Calculated properties

compound, symmetry, system, method, remark, result
ordered Cs0.5Rb0.5PbBr3, P4/mmm, -, revTPSS, doubtful: it includes the strain energy of another functional's geometry, E_f -1.37 eV per atom
Ca2Ir2GaSn3, Cm, -, r2SCAN, "metallic, and in good metals electrons carry most of the heat", Pugh's ratio B/G 1.96; longitudinal sound velocity 3.98 km s⁻¹; transverse wave speed c_T 2.19 km s⁻¹; average speed of sound 2.45 km s⁻¹; Debye temperature 262 K; minimum lattice thermal conductivity 0.60 W/mK
Mg2HfVN4, I-4m2, "double counting: fixed, bands: pbesol, kelvin: 600", "PBEsol+DMFT at 600 K with a fixed double counting, paramagnetic", -, band gap of the paramagnetic state from DMFT 0.0 eV; DMFT quasiparticle mass enhancement m*/m_b 1.74; electronic specific heat coefficient γ per formula unit from dynamical mean-field theory 19.5 mJ/(mol K²); largest long-lived local moment of the paramagnet along a single axis from dynamical mean-field theory 0.75 μ_B; largest single-axis instantaneous local moment from dynamical mean-field theory 1.74 μ_B
CuPt-type In0.5Ga0.5P, -, -, "HSE06, of the electrons alone, at long wavelengths", -, n_max − n_min 0.010; real part of the refractive index 3.023